{"compound": "Zr2N2Se", "space_group": "P63/mmc", "method": "hybrid DFT (HSE06)", "magnetic moment per atom [μ_B/atom]": 0.00}
{"compound": "orthorhombic GeY2", "space_group": "Pnma", "method": "DFT (r2SCAN)", "magnetic moment per atom [μ_B/atom]": 0.62}
{"compound": "orthorhombic B2FeMoW", "space_group": "Imm2", "method": "DFT (r2SCAN)", "magnetic moment per atom [μ_B/atom]": 0.00}
{"compound": "rhombohedral As2Se2Te", "space_group": "R-3m", "method": "rev-vdW-DF2", "magnetic moment per atom [μ_B/atom]": 0.00}
{"compound": "orthorhombic MgSeO4 (magnesium selenate)", "space_group": "Imma", "method": "hybrid DFT (HSE06)", "magnetic moment per atom [μ_B/atom]": 0.00}
{"compound": "hexagonal AsCa", "space_group": "P-62m", "method": "rev-vdW-DF2", "magnetic moment per atom [μ_B/atom]": 0.00}
{"compound": "orthorhombic CrGdS3", "space_group": "Pnma", "method": "DFT (r2SCAN)", "magnetic moment per atom [μ_B/atom]": 0.00}
{"compound": "hexagonal Co3Ga2Y", "space_group": "P6/mmm", "method": "DFT (r2SCAN)", "magnetic moment per atom [μ_B/atom]": 0.00}
{"compound": "monoclinic AsSbSe3", "space_group": "P21/c", "method": "r²SCAN+rVV10", "magnetic moment per atom [μ_B/atom]": 0.00}
{"compound": "orthorhombic AlLa2Ni9", "space_group": "Cmmm", "method": "DFT (r2SCAN)", "magnetic moment per atom [μ_B/atom]": 0.13}
{"compound": "tetragonal Co3Cu2Ni", "space_group": "P4mm", "system": "+1% biaxial strain parallel to (001), zero out-of-plane strain", "method": "DFT (LDA)", "magnetic moment per atom [μ_B/atom]": 0.88}
{"compound": "TaCoP", "space_group": "Pnma", "method": "DFT (r2SCAN)", "magnetic moment per atom [μ_B/atom]": 0.25}